Computed values

PET-OMAD-S (machine-learned potential) predicts that rutile germanium(IV) oxide (P4₂/mnm, No. 136) (+1.5% isotropic strain within the (100) plane) has an energy relative to the unstrained cell of 5.156 meV/atom and a mean in-plane stress, positive in tension of 5.840 GPa. DFT (PBE) predicts that SnTiO₄ (Pmma, No. 51) has a lowest optical phonon at the zone centre (negative if imaginary) of -122.4 cm⁻¹, a mean electronic relative permittivity of 2.747 and a long-wavelength refractive index (mean over directions) of 1.657. r2SCAN+rVV10 predicts that MgRa₂Cl₆ (Fm3̄m, No. 225) has a volume of 26 Å³ per atom. DFT (r2SCAN) gives AuCu3-type Sn₃Gd a bulk modulus of 62 GPa. DFT (PBEsol) gives CuNb₂Ti₂Ge (F222, No. 22) a volume of 16 Å³ per atom. PBE0 gives bromellite (beryllium monoxide) a calculated band gap of 10.3 eV. Experimentally, it has a band gap of 10.6 eV. r2SCAN+rVV10 gives lead monoselenide (R3m, No. 160) a net moment of 0.0 μB per atom. r2SCANh predicts that Cd2InAsTe (R3m) has a calculated least direct gap of 0.88 eV and a density of 6.01 g/cm³. DFT (r2SCAN) predicts that Rh₂Ru₄Ti₃Sb₃ (P3̄m1, No. 164) has a volume of 16 Å³ per atom. r2SCAN+U gives Co₂Rb₄F₁₁ (I4mm, No. 107) a volume of 17 Å³ per atom. HSE06@PBE gives antifluorite dirubidium selenide (Fm3̄m, No. 225) (+0.75% isotropic strain within the (001) plane) a calculated smallest direct gap of 2.914 eV. PBE+D3(BJ) gives ZnSiN2 (P3m1) (-1% biaxial strain in the (0001) plane) a mean electron mass of 0.30 electron masses. rev-vdW-DF2 predicts that YSiBr (P3̄m1, No. 164) has a density of 4.39 g/cm³ and a states at Fermi level of 0.25 per eV per atom. PW91 gives ordered Zr₀.₅Hf₀.₅C (P6̄m2, No. 187) a volume of 13 Å³ per atom. DFT (r2SCAN) gives PtRhHf (P4/nmm, No. 129) a density of 15.76 g/cm³, a cohesive energy of 6.66 eV/atom and a states at Fermi level of 0.57 per eV per atom. DFT (r2SCAN) predicts that TlMg₂ (I4₁/amd, No. 141) has a net moment of 0.0 μB per atom.